DFT-r2SCAN gives orthorhombic barium rhodium tin germanide BaRh5SnGe2 (No. 63) a volume of the conventional unit cell of 677.9 Å³, a number of atoms in the cell of 36 and a volume per atom of 18.83 Å³.
MS-PBEl predicts that orthorhombic La2YBiO4Te2 (No. 38) has a volume of the conventional unit cell (20 atoms) of 425.3 Å³.
MACE-MPA-0 (machine-learned potential) gives Cs2TeBr3Cl3 (Cm) a volume of the conventional unit cell of 687.0 Å³ and a number of formula units Z of 2.
DFT-PBE predicts that HfCrAl (Pm) has a volume of the conventional unit cell (12 atoms) of 194.5 Å³.
DFT-r2SCAN gives orthorhombic ruthenium silicide Ru6Si (No. 63) a volume of the conventional unit cell (Z = 4) of 370.4 Å³ and a volume per atom of 13.23 Å³.
PET-OMAD-S (machine-learned potential) predicts that YPt2Al (P63/mmc) has a volume of the conventional unit cell of 146.2 Å³ and a number of atoms in the cell of 8.
r²SCAN+SOC gives hexagonal ordered W0.6Mo0.4C (No. 187) a volume of the conventional unit cell (10 atoms) of 103.8 Å³.
DFT-r2SCAN gives monoclinic Ta2As4O15 (No. 4) a volume of the conventional unit cell of 644.3 Å³, a number of formula units Z of 2 and a volume per atom of 15.34 Å³.
vdW-DF-cx predicts that Hf2Te (C2/m) has a volume of the conventional unit cell of 558.7 Å³ and a number of atoms in the cell of 24.
r²SCAN+rVV10 gives La3RhC4 (Immm) a volume of the conventional unit cell (16 atoms) of 258.1 Å³.
DFT-PBEsol predicts that tetragonal Ta-Ir-Co compound TaIrCo2 (No. 123) has a volume of the conventional unit cell of 50.76 Å³, a number of formula units Z of 1 and a volume per atom of 12.69 Å³.
DFT-r2SCAN predicts that monoclinic osmium(IV) oxide (No. 14) has a volume of the conventional unit cell (Z = 6) of 192.1 Å³.